DFT results

Q: What does v2-sregTM give for EuNi5 (P6/mmm)?
A: The total spin moment per formula unit is 8.26 μB.

Task: estimate the BLYP result for Ba₃NiTa₂O₉ (barium nickel tantalate) (#164) (remark: in its own antiferromagnetic order).
Answer: total magnetic moment per formula unit 0.00 μB

Task: estimate the DFT (r2SCAN) result for HfTeS (#12).
Answer: total spin moment per formula unit 0.00 μB

Task: estimate the DFT (r2SCAN) result for Be₂NiHf (#63).
Answer: net magnetic moment 0.00 μB per formula unit

Task: estimate the DFT (r2SCAN) result for TbSeS (#14) (remark: 4f moments left out).
Answer: magnetic moment 0.00 μB/formula unit

Task: estimate the DFT (r2SCAN) result for LaCa₅GeSbN₂ (#47).
Answer: net magnetic moment 0.00 μB per formula unit

Q: What does BEEF-vdW give for MnHg₂MgTe₄ (#115) (remark: another spin order may be lower)?
A: The magnetic moment is 5.00 μB per formula unit.

Task: estimate the r²SCAN+rVV10 result for GaInTe (#156).
Answer: magnetic moment 0.00 μB per formula unit

Q: What does DFT (r2SCAN) give for ZrCu₂Li₂S₄ (#12)?
A: The net magnetic moment is 0.00 μB per formula unit.

Q: What does DFT-PBEsol give for B2 MnPd (Pm-3m) (remark: not the ground state)?
A: The total magnetic moment is 4.37 μB/formula unit.

Task: estimate the DFT (r2SCAN) result for ScRh2Sb (I4/mmm).
Answer: net magnetic moment per formula unit 0.00 μB

Task: estimate the r²SCAN+rVV10 result for Zn₃Cs₂SiTe₆ (#15).
Answer: total magnetic moment 0.00 μB/formula unit

Q: What does DFT (r2SCAN) give for CuTlIO₆ (#149)?
A: The net magnetic moment per formula unit is 1.11 μB.

Q: What does r²SCAN+U give for Au₂FeCoO₄ (#166)?
A: The total spin moment is 0.00 μB/formula unit.

Task: estimate the PBEsol+SOC result for AgPtEuGe₂ (#119) (remark: not the ground state).
Answer: magnetic moment 6.73 μB/formula unit

Q: What does DFT-PBEsol give for NiCo₃Ge₂ (#6) (remark: another spin order may be lower)?
A: The net magnetic moment is 1.56 μB/formula unit.

Q: What does DFT-PBE give for TaBe₃N₃ (#187)?
A: The total spin moment is 0.00 μB per formula unit.

Q: What does DFT (r2SCAN) give for AlGaN₂ (#122)?
A: The net magnetic moment per formula unit is 0.00 μB.

Task: estimate the HSE06+D3 result for SnGeO₃ (#148).
Answer: total magnetic moment 0.00 μB/formula unit

Q: What does r²SCAN+rVV10 give for GeSi₅C₆ (#156)?
A: The net magnetic moment is 0.00 μB/formula unit.

Q: What does B3LYP give for CoB (cobalt monoboride) (#62)?
A: The magnetic moment is 0.00 μB per formula unit.

Task: estimate the DFT-PBEsol result for NiRhSb6 (C2/m).
Answer: total magnetic moment 0.00 μB/formula unit

Q: What does hybrid DFT (HSE06) give for Cu₂UGe₂ (#129) (remark: another spin order may be lower)?
A: The magnetic moment is 2.17 μB/formula unit.

Q: What does DFT-PBEsol give for AlFe₂Ti (#123) (remark: other calculations of this phase find no net moment)?
A: The magnetic moment is 0.53 μB/formula unit.